crystal  space group  system  theory  remark  top optical phonon [cm-1]
Sr3CdPtO6  No. 167  -  r²SCAN  without LO-TO splitting  594
C8H6Te2  No. 14  -  r²SCAN+D3(BJ)  without LO-TO splitting  3218
ZrHfNbN3  No. 156  -  r²SCAN  without LO-TO splitting  535
KMnP4O12  No. 12  -  r²SCAN+U  without LO-TO splitting  1325
Ga2AlNP2  No. 119  -1.5% strain applied along the [001] axis  r²SCAN  without LO-TO splitting  525
SrPtGe3  No. 107  in the unit cell of SrNiGe3  HSE  without LO-TO splitting  260
Cd3AsClI2  No. 6  in the unit cell of Cd3SbClI2  HSE  without LO-TO splitting  210
Rh2GeSb  Pmc21  -  PET-OMAD-S (machine-learned potential)  without LO-TO splitting  253